Calculated properties

Task: estimate the DFT (r2SCAN) result for H8Co3P2O12 in P21/c.
Answer: lowest optical phonon at the zone centre (negative if imaginary) 75.61 cm⁻¹

Q: What does DFT (r2SCAN) give for MnNiSi$_{2}$ in P2$_{1}$?
A: The largest atomic moment is 1.70 μB, the magnetisation is 0.00 T, the size of the spin polarisation at Fermi level is 0.00 % and the lead of parallel spins over the best other order is -29.1 meV per magnetic atom.

Q: What does DFT (r2SCAN) give for AlAsO$_{4}$ in Cmcm?
A: The electrons per atom (filled shells, Al 3p) is 0.7, the band centre from the valence band top (filled shells, Al 3p) is -4.79 eV, the electrons per atom (filled shells, As 4s) is 0.6, the band centre from the valence band top (filled shells, As 4s) is -9.32 eV, the electrons per atom (filled shells, As 4p) is 1.2 and the band centre from the valence band top (filled shells, As 4p) is -5.42 eV.

Task: estimate the DFT (r2SCAN) result for AlCaLiN$_{2}$ in P2$_{1}$/c.
Answer: rms displacement along one axis at 0 K (Li) 0.078 Å, rms displacement along one axis at 0 K (Ca) 0.046 Å, rms displacement along one axis at 0 K (Al) 0.043 Å and rms displacement along one axis at 0 K (N) 0.053 Å

Task: estimate the r2SCAN, at 300 K with vibrations result for AlC$_{2}$Ti$_{4}$ in Cmcm.
Answer: volume at 300 K with vibrations by r2SCAN 13.33 Å³ per atom

Q: What does DFT (r2SCAN) give for a CsCl-type CoGa(221) slab?
A: The work function is 4.60 eV.

Task: estimate the DFT (r2SCAN) result for ordered NiGa$_{0.25}$Al$_{0.75}$ in P4/mmm.
Answer: nearest neighbours (Ni–Al) 2.48 Å and nearest neighbours (Ni–Ga) 2.49 Å

Q: What does r2SCAN+rVV10 give for a-Si$_{0.63}$La$_{0.37}$O$_{x}$N$_{y}$ (N/(N+O) = 0.3) (remark: a learned potential made the glass)?
A: The harmonic heat capacity (100 K) is 0.187 J/(g K), the harmonic heat capacity (150 K) is 0.277 J/(g K), the harmonic heat capacity (200 K) is 0.350 J/(g K), the harmonic heat capacity (250 K) is 0.409 J/(g K), the harmonic heat capacity (300 K) is 0.457 J/(g K) and the harmonic heat capacity (400 K) is 0.527 J/(g K).

Q: What does DFT (r2SCAN) give for Heusler Pd2ZrAl in Fm-3m?
A: The strongest Raman line is 54 cm-1.

Task: estimate the DFT (LDA) result for O$_{7}$Sb$_{4}$ in P$\bar{1}$.
Answer: hole mass (harmonic mean over directions) 1.533 m_e

Q: What does hybrid DFT (HSE06) give for SrPdZnGa in R3m?
A: The density of states within about 0.4 eV of the Fermi level is 0.368 states/eV per atom.

Task: estimate the DFT (r2SCAN) result for AgPd$_{3}$Sr$_{4}$ in Pmm2.
Answer: shear modulus 19.3 GPa, Young's modulus 49.7 GPa, Poisson ratio 0.29, density 5.73 g/cm³, hydrostatic bulk modulus 39.5 GPa and universal anisotropy index 0.32